r2SCAN meta-GGA run on brannerite-type MgV2O6 (space group C2/m, monoclinic) finished: frequency of the strongest Raman-active phonon = 962 1/cm, area % of the strongest Raman peak = 26, scattering efficiency of the most intense Raman band = 960 ×10⁻⁹ per cm per sr, total Raman scattering efficiency S = 3700 ×10⁻⁹ per cm per sr, average electronic permittivity εel = 4.67
r²SCAN+rVV10 run on KMgAs (space group P4/nmm, tetragonal) finished: electron effective mass m* = 0.19 mₑ